Calculated properties

r2SCAN+rVV10 shifted to the HSE06 gap run on Mg2SnBr6 (magnesium tin bromide) (P-31m) finished: RI at 589 nm (polarization ⊥ c) = 2.13, refractive index along the c axis at 589 nm = 2.05
DFT (r2SCAN) run on OsSi4As4 (P1) finished: atomic volume = 18.9 Å³ per atom
r2SCAN with spin–orbit coupling run on CrLa3Mn3O12Sr (R3) finished: m_L(Cr) with spins along the c direction = -0.026 μB, Cr orbital moment for magnetization along the a axis = -0.024 μB
DFT (r2SCAN) run on Hf4CN3 (Pmmm) finished: formation energy = -1.84 eV per atom
r2SCAN with spin–orbit coupling run on Ca2NbN3 (calcium niobium nitride) (C2/c) finished: undoped Seebeck coefficient along the best-conducting direction at 900 K = 14 uV/K, undoped Seebeck coefficient along the second-best conducting direction at 900 K = -201 uV/K, Seebeck coefficient S of the undoped material at 900 K along the principal axis of lowest conductivity = -294 uV/K
RPBE run on SmPd2Al3 (P6/mmm) finished: formation energy = -0.84 eV per atom
DFT (r2SCAN) run on WFeB (tungsten iron boride) (Pnma), (101)-oriented surface finished: surface energy per unit area = 3.24 J/m2
DFT (r2SCAN) run on Ti8FeAg3 (P4/mmm) finished: shear modulus = 61.9 GPa, Young's modulus E = 160 GPa, Poisson's ratio σ = 0.29, mass per unit volume = 6.46 g cm⁻³, bulk modulus (K) = 129 GPa, universal anisotropy index (5G_V/G_R + K_V/K_R − 6) = 0.85